Calculated properties

Formula	Symmetry	Case	Functional	Remark	Result
antiperovskite Y3AlC	-	n-type conduction	r2SCAN with spin–orbit coupling	The undoped crystal's own electrons and holes change the coefficient by 10 μV/K or more up to 10²⁰ per cm³ at 300 K, up to 10²⁰ at 600 K and up to 10²¹ at 900 K, and the second set's often at heavier doping and lower temperature too. Those values hang on the overlap, and on giving electrons and holes the same relaxation time. r2SCAN can close a real gap. HSE06 gives these bands no gap	S at carrier concentration 1e+18 cm⁻³ and T = 600 K -27 μV/K; S at carrier concentration 1e+19 cm⁻³ and T = 600 K -29 μV/K; S at carrier concentration 1e+20 cm⁻³ and T = 600 K -46 μV/K; S at carrier concentration 1e+21 cm⁻³ and T = 600 K -66 μV/K
RbBiS2	R-3m	at 300 K	r2SCAN+rVV10	-	a-axis phonon thermal conductivity κph 1.8 W/(m·K); κL along b 1.8 W/(m·K); κph ∥ c 1.4 W/(m·K)